## Ba2LaHfO6 (space group C2/m)
r2SCAN results
remark: has imaginary modes; may be too low, without LO-TO splitting
highest phonon frequency: 696 cm-1